Calculated properties

Task: estimate the DFT (r2SCAN) result for rock-salt neodymium phosphide.
Answer: 450 nm reflectance 33 %, 550 nm reflectance 32 %, 633 nm reflectance 34 % and 650 nm reflectance 35 %

Q: What does DFT (r2SCAN) give for Y2NbPt9 in P4/mmm?
A: The 450 nm reflectance is 60 %, the 550 nm reflectance is 60 %, the 633 nm reflectance is 59 % and the 650 nm reflectance is 59 %.

Q: What does DFT (r2SCAN) give for Ag3Te2Se in Immm?
A: The 450 nm reflectance is 3 %, the 550 nm reflectance is 85 %, the 633 nm reflectance is 91 % and the 650 nm reflectance is 92 %.

Task: estimate the DFT (r2SCAN) result for Ni2N in P4/mmm.
Answer: 450 nm reflectance 42 %, 550 nm reflectance 56 %, 633 nm reflectance 48 % and 650 nm reflectance 48 %

Task: estimate the DFT (r2SCAN) result for ScNiAl3 in Pnma.
Answer: 450 nm reflectance 53 %, 550 nm reflectance 49 %, 633 nm reflectance 51 % and 650 nm reflectance 52 %

Q: What does DFT (r2SCAN) give for Sc2TiAl9 in P4/mmm?
A: The 450 nm reflectance is 57 %, the 550 nm reflectance is 58 %, the 633 nm reflectance is 56 % and the 650 nm reflectance is 54 %.

Task: estimate the r²SCAN+rVV10 result for In4As3Te in I-42m.
Answer: 450 nm reflectance 36 %, 550 nm reflectance 31 %, 633 nm reflectance 24 % and 650 nm reflectance 23 %

Task: estimate the DFT (r2SCAN) result for Ba2TmReO6 in Fm-3m.
Answer: 450 nm reflectance 15 %, 550 nm reflectance 13 %, 633 nm reflectance 11 % and 650 nm reflectance 11 %

Q: What does DFT (r2SCAN) give for BaPd4Ga6 in P-6m2?
A: The 450 nm reflectance is 54 %, the 550 nm reflectance is 68 %, the 633 nm reflectance is 71 % and the 650 nm reflectance is 71 %.

Task: estimate the DFT (r2SCAN) result for AuZr2S4 in Fd-3m.
Answer: 450 nm reflectance 39 %, 550 nm reflectance 38 %, 633 nm reflectance 36 % and 650 nm reflectance 35 %

Task: estimate the DFT (r2SCAN) result for LaRh5Si2 in Immm.
Answer: 450 nm reflectance 54 %, 550 nm reflectance 57 %, 633 nm reflectance 59 % and 650 nm reflectance 59 %

Task: estimate the DFT (r2SCAN) result for Pd5Ge in C2/m.
Answer: 450 nm reflectance 53 %, 550 nm reflectance 57 %, 633 nm reflectance 61 % and 650 nm reflectance 62 %